First-principles data

We ran r2SCAN+rVV10 on La$_{8}$Bi$_{3}$Te$_{4}$Se [R$\bar{3}$m, rhombohedral] and found that its energy above the ground-state hull is 17 meV/atom, its crystal binding energy relative to isolated atoms is 5.08 eV per atom, its DOS at the Fermi level is 0.45 per eV per atom, its bare Sommerfeld coefficient is 16.8 mJ/(mol K²), its volumetric mass density is 7.10 g/cc and its energy of formation including the spin-orbit interaction is -1.687 eV per atom.
We ran PBEsol+DMFT on a (110) slab of vanadium titanium silicide VTiSi$_{4}$ [F222, orthorhombic] (4.0 Å thick film) and found that its electronic heat capacity coefficient is 9.078 mJ/(mol K²).
We ran r2SCAN on amorphous Ni50B38Ta12 (remark: a learned potential made the glass) and found that its phonon entropy at 300 K is 2.73 k_B per atom and its zero-point energy is 58.8 meV/atom.
When WNi2Pt [I-4m2] is calculated with r2SCAN, the energy above the ground-state hull is 30 meV/atom, the crystal binding energy relative to isolated atoms is 5.91 eV per atom, the DOS at the Fermi level is 0.63 per eV per atom, the bare Sommerfeld coefficient is 5.96 mJ/(mol K²), the volumetric mass density is 16.03 g/cc and the energy of formation including the spin-orbit interaction is -0.163 eV per atom.
We ran r2SCAN on intermetallic MgTiNb [Cmme, orthorhombic] and found that its energy above the ground-state hull is 46 meV/atom, its crystal binding energy relative to isolated atoms is 4.23 eV per atom, its DOS at the Fermi level is 0.88 per eV per atom, its bare Sommerfeld coefficient is 6.21 mJ/(mol K²) and its volumetric mass density is 4.82 g/cc.
We ran r2SCAN on intermetallic YCr$_{2}$Al$_{20}$ [Fd$\bar{3}$m, cubic] and found that its energy above the ground-state hull is 10 meV/atom, its crystal binding energy relative to isolated atoms is 3.75 eV per atom, its DOS at the Fermi level is 0.42 per eV per atom, its bare Sommerfeld coefficient is 23.0 mJ/(mol K²) and its volumetric mass density is 3.29 g/cc.
When intermetallic TiFePtGa [F$\bar{4}$3m, cubic] is calculated with r2SCAN, the energy above the ground-state hull is 61 meV/atom, the crystal binding energy relative to isolated atoms is 5.09 eV per atom, the DOS at the Fermi level is 0.33 per eV per atom, the bare Sommerfeld coefficient is 3.12 mJ/(mol K²), the volumetric mass density is 10.93 g/cc and the energy of formation including the spin-orbit interaction is -0.616 eV per atom.
We ran r2SCAN on SrMg6Zn6 [Immm] and found that its energy above the ground-state hull is 11 meV/atom, its crystal binding energy relative to isolated atoms is 1.75 eV per atom, its DOS at the Fermi level is 0.31 per eV per atom, its bare Sommerfeld coefficient is 9.5 mJ/(mol K²) and its volumetric mass density is 4.18 g/cc.
When intermetallic Pt$_{3}$Ni$_{7}$ [Pmm2, orthorhombic] is calculated with PBEsol+DMFT, the electronic heat capacity coefficient is 133.6 mJ/(mol K²).
When Ag3NiBr2F6 [C2/m] is calculated with r2SCAN+U, the energy above the ground-state hull is 113 meV/atom, the DOS at the Fermi level is 0.19 per eV per atom, the bare Sommerfeld coefficient is 5.5 mJ/(mol K²) and the volumetric mass density is 5.50 g/cc.
We ran r2SCAN on the gold aluminum germanide Au$_{8}$Al$_{2}$Ge [C2/m, monoclinic] and found that its energy above the ground-state hull is 70 meV/atom, its crystal binding energy relative to isolated atoms is 3.62 eV per atom, its DOS at the Fermi level is 0.25 per eV per atom, its bare Sommerfeld coefficient is 6.6 mJ/(mol K²), its volumetric mass density is 14.86 g/cc and its energy of formation including the spin-orbit interaction is -0.131 eV per atom.
When Ag$_{2}$HgGeTe$_{2}$S$_{2}$ [C2, monoclinic] is calculated with r2SCAN+rVV10, the C$_{v}$(50 K) is 93.6 J/(mol K), the C$_{v}$(100 K) is 143.2 J/(mol K), the C$_{v}$(200 K) is 179.2 J/(mol K), the C$_{v}$(298 K) is 189.6 J/(mol K), the C$_{v}$(600 K) is 196.8 J/(mol K) and the C$_{v}$(1000 K) is 198.4 J/(mol K).